CuHg2AlTe4 in Pmn21 by phonons at Γ and the response to a field (r2SCAN+rVV10) → relative permittivity εr (static, AMSET input) 15.4, effective polar optical phonon energy 12 meV
NaCdSb in Pnma, temperature: 900, bands: hse06, carriers: holes, doping: 19 by phonons at Γ and the response to a field (r2SCAN) → relative permittivity εr (static, AMSET input) 23.8, effective polar optical phonon energy 18 meV
InGa3Te4 in P63mc by phonons at Γ and the response to a field (r2SCAN+rVV10) → relative permittivity εr (static, AMSET input) 10.4, effective polar optical phonon energy 24 meV
AgCu2AsS4 in I-42m by phonons at Γ and the response to a field (r2SCAN) → relative permittivity εr (static, AMSET input) 14.0, effective polar optical phonon energy 29 meV
orthorhombic As3 P1 Sn2 in Imm2, temperature: 900, bands: hse06, carriers: holes, doping: 19 by phonons at Γ and the response to a field (r2SCAN+rVV10) → relative permittivity εr (static, AMSET input) 16.4, effective polar optical phonon energy 23 meV
rock-salt InN by phonons at Γ and the response to a field (r2SCAN) → relative permittivity εr (static, AMSET input) 34.5, effective polar optical phonon energy 69 meV
tetragonal Be1 Cu2 Ge1 Te4 in I-4 by phonons at Γ and the response to a field (r2SCAN+rVV10) → relative permittivity εr (static, AMSET input) 15.2, effective polar optical phonon energy 26 meV
orthorhombic As1 Hg1 P1 in Pna21, temperature: 600, bands: hse06, carriers: holes, doping: 19 by phonons at Γ and the response to a field (r2SCAN) → relative permittivity εr (static, AMSET input) 18.0, effective polar optical phonon energy 9 meV
tetragonal B1 Cu2 In1 Se4 in I-4 by phonons at Γ and the response to a field (r2SCAN) → relative permittivity εr (static, AMSET input) 11.8, effective polar optical phonon energy 25 meV